With r²SCANh, we obtain for Ti2SnO6 [Pnnm] a unit-cell volume (Z = 2) of 195.5 Å³ and a volume per atom of 10.86 Å³. With r²SCAN+rVV10, we obtain for Sn₄Ge₄Cl₃F₁₃ [No. 1] a unit-cell volume (24 atoms) of 439.2 Å³ and a volume per atom of 18.30 Å³. Calculations on C54-titanium disilicide with DFT (PBE) yield a unit-cell volume of 342.0 Å³ and a number of atoms in the cell of 24. With r2SCAN meta-GGA, we obtain for LaPd₂Al [No. 62] a unit-cell volume (Z = 4) of 320.5 Å³. Calculations on Ra₂ScNbO₆ [No. 166] with r2SCAN meta-GGA yield a unit-cell volume (hexagonal axes) of 877.8 Å³ and a number of formula units Z of 6. Calculations on schafarzikite (FeSb₂O₄) with r²SCANh yield a unit-cell volume of 440.4 Å³, a number of atoms in the cell of 28 and a volume per atom of 15.73 Å³. With DFT (PBEsol), we obtain for Zr₃Ti₃Sn₂Ga [No. 189] a unit-cell volume of 176.2 Å³ and a number of atoms in the cell of 9. With r2SCAN meta-GGA, we obtain for La₂Al₃Br₁₅ [No. 155] a unit-cell volume (hexagonal axes, Z = 3) of 3327 Å³.